bilayer with PtS2 on top of ZrNBr
functional: HSE06 with r2SCAN's spin-orbit shift
calculated lower sheet's gap: 2.579 eV
calculated upper sheet's gap: 2.621 eV

bilayer with PbI2 on top of HfSe3
functional: HSE06 with r2SCAN's spin-orbit shift
calculated lower sheet's gap: 1.05 eV
calculated upper sheet's gap: 2.54 eV

bilayer with MoTeSe on top of HfS2
functional: HSE06 with r2SCAN's spin-orbit shift
calculated lower sheet's gap: 2.007 eV
calculated upper sheet's gap: 1.592 eV

bilayer with ZrSSe on top of phosphorene
functional: HSE06 with r2SCAN's spin-orbit shift
calculated lower sheet's gap: 1.55 eV
calculated upper sheet's gap: 1.38 eV

bilayer with In2Se3-oct on top of SnS2
functional: HSE06 with r2SCAN's spin-orbit shift
calculated lower sheet's gap: 2.46 eV
calculated upper sheet's gap: 1.50 eV

bilayer with GeBi2Te4 on top of PtSTe
functional: HSE06 with r2SCAN's spin-orbit shift
calculated lower sheet's gap: 1.23 eV

bilayer with Ca(OH)2 on top of MoxW1−xS2 (x = 0.75)
functional: HSE06 with r2SCAN's spin-orbit shift
calculated lower sheet's gap: 2.06 eV
calculated upper sheet's gap: 5.13 eV

CF on MoSi2N4
functional: HSE06 with r2SCAN's spin-orbit shift
calculated lower sheet's gap: 2.40 eV
calculated upper sheet's gap: 4.91 eV

bilayer with WSeTe on top of BiI3
functional: HSE06 with r2SCAN's spin-orbit shift
remark: unreliable, as it has next to no gap
calculated lower sheet's gap: 2.16 eV
calculated upper sheet's gap: 1.49 eV

bilayer with ZrSe2 on top of MoSeS
functional: HSE06 with r2SCAN's spin-orbit shift
calculated lower sheet's gap: 1.94 eV
calculated upper sheet's gap: 1.08 eV

bilayer with MoTe2 on top of antimonene
functional: HSE06 with r2SCAN's spin-orbit shift
calculated lower sheet's gap: 1.466 eV
calculated upper sheet's gap: 1.367 eV

bilayer with HfSe2 on top of MgPSe3
functional: HSE06 with r2SCAN's spin-orbit shift
calculated lower sheet's gap: 3.04 eV
calculated upper sheet's gap: 1.13 eV

bilayer with GaS on top of CdI2
functional: HSE06 with r2SCAN's spin-orbit shift
calculated lower sheet's gap: 3.12 eV
calculated upper sheet's gap: 3.30 eV

bilayer with BiOCl on top of In2Se3-oct
functional: HSE06 with r2SCAN's spin-orbit shift
calculated lower sheet's gap: 1.50 eV
calculated upper sheet's gap: 3.51 eV

MoTe2 on ZnPS3
functional: HSE06 with r2SCAN's spin-orbit shift
calculated lower sheet's gap: 3.43 eV
calculated upper sheet's gap: 1.37 eV

bilayer with PdSe2 on top of WSSe
functional: HSE06 with r2SCAN's spin-orbit shift
calculated lower sheet's gap: 1.90 eV
calculated upper sheet's gap: 2.25 eV